r2SCAN+rVV10 with HSE06 band edges run on Mo0.25W0.75Te2/SnSe2 bilayer (remark: unreliable, as it has next to no gap; this method failed a lab check: barrier for holes) finished: valence band lineup (SnSe2 measured from Mo0.25W0.75Te2) = -1.31 eV
r2SCAN+rVV10 with HSE06 band edges run on SnSe2/GaTe bilayer (remark: this method failed a lab check: barrier for holes) finished: valence band lineup (GaTe measured from SnSe2) = 0.769 eV
r2SCAN+rVV10 with HSE06 band edges run on MgAl2S4/HfS3 bilayer (remark: this method failed a lab check: barrier for holes) finished: valence band lineup (HfS3 measured from MgAl2S4) = -0.635 eV
r2SCAN+rVV10 with HSE06 band edges run on MgBr2/ZrS2 bilayer (remark: this method failed a lab check: barrier for holes) finished: valence band lineup (ZrS2 measured from MgBr2) = 1.04 eV